r2SCAN+SOC predicts that CuSrSi (#194) has an E<sub>form</sub> of -0.39 eV per atom.
HSE06 hybrid DFT gives In<sub>2</sub>CeRbBr<sub>6</sub> (#146) a calculated min. direct gap of 3.85 eV.